Computed values

MgIrSn (P4/nmm), 193Ir Mössbauer spectrum | r2SCAN meta-GGA | isomer shift (IS) at the Ir site relative to Ir metal -0.71 mm/s
RuIrGe₂ (Pmc2₁), 193Ir Mössbauer spectrum | r2SCAN meta-GGA | isomer shift (IS) at the Ir site relative to Ir metal -1.09 mm/s
Co₂IrNb₄Se₁₂ (C2/m), 193Ir Mössbauer spectrum | r2SCAN+rVV10 | isomer shift (IS) at the Ir site relative to Ir metal -0.94 mm/s
Ba₃Ir₄Sn₁₆ (I4/mmm), 193Ir Mössbauer spectrum | r2SCAN meta-GGA | isomer shift (IS) at the Ir site relative to Ir metal -0.43 mm/s
Rh2IrZn5 (I4/mmm), 193Ir Mössbauer spectrum | r2SCAN meta-GGA | isomer shift (IS) at the Ir site relative to Ir metal -0.95 mm/s
Sr₂Ir₂Sn (C2/c), 193Ir Mössbauer spectrum | r2SCAN meta-GGA | isomer shift (IS) at the Ir site relative to Ir metal 1.38 mm/s
Mg6IrPt2 (P-3m1), 193Ir Mössbauer spectrum | r2SCAN meta-GGA | isomer shift (IS) at the Ir site relative to Ir metal 0.02 mm/s
Ti3CoIr2GaAl2 (Amm2), 193Ir Mössbauer spectrum | r2SCAN meta-GGA | isomer shift (IS) at the Ir site relative to Ir metal 1.40 mm/s
TiMnNi₂Ir₂Al₂ (P4̄m2), 193Ir Mössbauer spectrum | r2SCAN meta-GGA | isomer shift (IS) at the Ir site relative to Ir metal 1.11 mm/s
Rb₃IrF₈ (P6₃mc), 193Ir Mössbauer spectrum | r2SCAN meta-GGA | isomer shift (IS) at the Ir site relative to Ir metal -0.90 mm/s
Ca2RuIrO6 (C2/m), 193Ir Mössbauer spectrum | r2SCAN meta-GGA | isomer shift (IS) at the Ir site relative to Ir metal -0.75 mm/s
ZrIr₂Zn (P4/mmm), 193Ir Mössbauer spectrum | r2SCAN meta-GGA | isomer shift (IS) at the Ir site relative to Ir metal 0.19 mm/s
Na4InIr3S8 (R-3m), 193Ir Mössbauer spectrum | r2SCAN meta-GGA | isomer shift (IS) at the Ir site relative to Ir metal -0.99 mm/s
TaCoRuIr (Pmmm), 193Ir Mössbauer spectrum | r2SCAN meta-GGA | isomer shift (IS) at the Ir site relative to Ir metal 1.26 mm/s
Sc₂IrSi₃ (Cm), 193Ir Mössbauer spectrum | r2SCAN meta-GGA | isomer shift (IS) at the Ir site relative to Ir metal 0.92 mm/s
Ba3IrAu (P21/m), 193Ir Mössbauer spectrum | r2SCAN meta-GGA | isomer shift (IS) at the Ir site relative to Ir metal 2.39 mm/s
IrPd₅Al₆ (Immm), 193Ir Mössbauer spectrum | r2SCAN meta-GGA | isomer shift (IS) at the Ir site relative to Ir metal -0.05 mm/s
AgIr2S4 (Fd-3m), 193Ir Mössbauer spectrum | r2SCAN meta-GGA | isomer shift (IS) at the Ir site relative to Ir metal -0.33 mm/s
Sc2Rh4Ir2B (I4/mmm), 193Ir Mössbauer spectrum | r2SCAN meta-GGA | isomer shift (IS) at the Ir site relative to Ir metal 0.74 mm/s
HfZr2Ir2CuAl3 (Amm2), 193Ir Mössbauer spectrum | r2SCAN meta-GGA | isomer shift (IS) at the Ir site relative to Ir metal 1.65 mm/s
VMnIrGa (I4̄m2), 193Ir Mössbauer spectrum | r2SCAN meta-GGA | isomer shift (IS) at the Ir site relative to Ir metal 0.60 mm/s
Mg₂NiIr (P4/mmm), 193Ir Mössbauer spectrum | r2SCAN meta-GGA | isomer shift (IS) at the Ir site relative to Ir metal -0.07 mm/s
ZrIrCu (Cmcm), 193Ir Mössbauer spectrum | r2SCAN meta-GGA | isomer shift (IS) at the Ir site relative to Ir metal 1.84 mm/s
NiIrB (F4̄3m), 193Ir Mössbauer spectrum | r2SCAN meta-GGA | isomer shift (IS) at the Ir site relative to Ir metal 0.51 mm/s | quadrupolar splitting for Ir 0.00 mm/s